Computed values

| formula | symmetry | system | theory | remark | result |
|---|---|---|---|---|---|
| CuTiTe2 | No. 11 | - | r²SCAN | - | absolute value of eQV_zz/h at the titanium nucleus 18.1 MHz; highest Ti NQR frequency 3.82 MHz |
| ScNiRhPt | No. 47 | - | r²SCAN | - | bulk elastic modulus 189 GPa |
| Pd6CdZn3 | P21/m | - | r²SCAN | - | net spin moment 0.00 μ_B/atom |
| YScSi | No. 129 | - | SCAN | - | DOS near EF (about ±0.2 eV) 0.766 states/eV per atom |
| SrCaNF | No. 160 | N on the F site | HSE | further charges may be stable | (2-/-) level relative to the valence band maximum 1.25 eV; (2-/-) level's depth below the conduction band minimum 1.60 eV |
| CsCoNpS3 | No. 63 | - | r2SCAN+rVV10 | - | calculated Eg (direct) 0.32 eV; calculated band gap including spin-orbit coupling 0.43 eV |
| Zn8Se5STe2 | No. 22 | - | PET-MAD-S 1.6 (machine-learned potential) | - | lowest Γ-point phonon frequency excluding acoustic modes (imaginary reported as negative) -87.04 cm^-1 |
| CuMg30TiO32 | No. 123 | - | r2SCAN+U | - | energy above the ground-state hull 46 meV/atom; density ρ 3.74 g/cm^3 |
| K2VS2F | P-3m1 | - | r²SCAN | the magnetic order is undecided | maximum local magnetic moment 1.80 μ_B; magnetisation μ0M 0.19 T; energy of the lowest non-ferromagnetic order relative to the ferromagnetic state 0.0 meV per magnetic atom |
| HfZr2N3 | No. 164 | - | r²SCAN | - | per-atom electron population of the occupied Hf(5d) states 2.3; mean energy of the filled hafnium 5d states measured from the Fermi level -4.88 eV; per-atom electron population of the occupied Zr(4d) states 2.5; mean energy of the filled zirconium 4d states measured from the Fermi level -4.22 eV; per-atom electron population of the occupied N(2p) states 4.1; mean energy of the filled nitrogen 2p states measured from the Fermi level -5.53 eV |
| amorphous N55Si45 at 2.805 g/cm³ | - | - | r2SCAN+rVV10 | a learned potential made the glass | Cahill-Watson-Pohl minimum thermal conductivity at room temperature 1.5 W/(m·K); Cahill–Pohl κ_min(T → ∞) 2.3 W/(m·K); longitudinal wave velocity 9.89 km s⁻¹; shear wave speed 5.98 km s⁻¹ |
| CaMnOSe | No. 62 | - | r²SCAN | - | m*_DOS (electrons) 0.50 m₀; NC (300 K) 8.8e+18 per cm³; separation between the lowest conduction band and the next one of the same spin 0.04 eV; effective mass of a hole (m*h) 3.4 m₀; valence-band density-of-states effective mass 6.0 m₀; hole effective density of states (Nv) at room temperature 3.6e+20 per cm³ |